1. tetragonal Au$_2$Zr$_2$Sc (space group I4/mmm, tetragonal): r2SCAN elastic shear modulus 42 GPa, Young's modulus (Y) 112 GPa